Calculated properties

Ta5Cr in C2/m / DFT-r2SCAN / distance to the convex hull 78 meV atom⁻¹ / cohesive energy 7.14 eV/atom / DOS(EF) 1.10 per eV per atom / bare Sommerfeld coefficient 15.54 mJ/(mol K²) / mass density 15.57 g/cm^3 / ΔHf (incl. SOC) 0.064 eV/atom
La2Pt4AgAs3 in P-4m2 / DFT-r2SCAN / distance to the convex hull 127 meV atom⁻¹ / cohesive energy 5.11 eV/atom / DOS(EF) 0.49 per eV per atom / bare Sommerfeld coefficient 11.5 mJ/(mol K²) / mass density 11.52 g/cm^3 / ΔHf (incl. SOC) -0.878 eV/atom
La4RhIn3 in P4/mmm / DFT-r2SCAN / distance to the convex hull 65 meV atom⁻¹ / cohesive energy 4.18 eV/atom / DOS(EF) 0.73 per eV per atom / bare Sommerfeld coefficient 13.76 mJ/(mol K²) / mass density 7.26 g/cm^3
Ni2Rh6Pd in C2/m / DFT-r2SCAN / distance to the convex hull 62 meV atom⁻¹ / cohesive energy 5.06 eV/atom / DOS(EF) 1.48 per eV per atom / bare Sommerfeld coefficient 31.32 mJ/(mol K²) / mass density 11.64 g/cm^3
KNa11 in P6/mmm / DFT-r2SCAN / distance to the convex hull 16 meV atom⁻¹ / cohesive energy 1.04 eV/atom / DOS(EF) 0.46 per eV per atom / bare Sommerfeld coefficient 13.0 mJ/(mol K²) / mass density 1.00 g/cm^3
FeIr6Cu in P4/mmm, -2.4% uniaxial strain along [110] / PBEsol+DMFT / electronic specific heat coefficient 31.296 mJ/(mol K²)
GaGeSe glass (atomic ratio Ga:Ge:Se = 12:25:63) / r2SCAN+rVV10 (remark: a learned potential made the glass) / vibrational entropy at 300 K 4.68 k_B per atom / zero-point energy (ZPE) 28.5 meV atom⁻¹
Hf2ZrVSe8 in C2/m / PBEsol+DMFT / electronic specific heat coefficient 29.98 mJ/(mol K²)